Computed values

Formula; Space group; Theory; Remark; Result
FrRbSO4; P3m1, No. 156; DFT (r2SCAN); -; "unit cell volume 281.5 Å³; number of formula units Z 2"
Sr2LuFeO6; Fm-3m, No. 225; hybrid DFT (HSE06); not the ground state; unit cell volume (40 atoms) 503.6 Å³
Cu2SnS3; Cmc21; DFT (PBEsol); -; unit cell volume (24 atoms) 468.9 Å³
Sc3ZnN; R-3c, No. 167; DFT (r2SCAN); -; "unit cell volume (hexagonal axes) 501.9 Å³; number of formula units Z 6; volume per atom 16.73 Å³"
Co2Zn2SnSi; Amm2, No. 38; MACE-MPA-0 (machine-learned potential); -; "unit cell volume 185.0 Å³; number of atoms in the cell 12"
zinc-blende Sn0.5Ge0.5; -; DFT (PBE); -; "unit cell volume 242.5 Å³; number of atoms in the cell 8; volume per atom 30.32 Å³"
Zn2Cu; P4/nmm, No. 129; PET-OMat-S (machine-learned potential); -; "unit cell volume 82.34 Å³; number of formula units Z 2"
MnLi2SiTe4; I-42m; DFT (PBEsol); -; "unit cell volume (Z = 2) 461.1 Å³; volume per atom 28.82 Å³"
ordered Ta2.5Nb0.5Sn; P-4m2, No. 115; DFT (r2SCAN); -; "unit cell volume 148.5 Å³; number of atoms in the cell 8; volume per atom 18.56 Å³"
zinc-blende MgTe; -; DFT (r2SCAN); -; unit cell volume (Z = 4) 270.3 Å³
RbIO3; Pmn21; PBE0-1/3+SOC; -; "unit cell volume 189.3 Å³; number of atoms in the cell 10"
NaCl-type CaSe; -; DFT (r2SCAN); -; unit cell volume (Z = 4) 209.0 Å³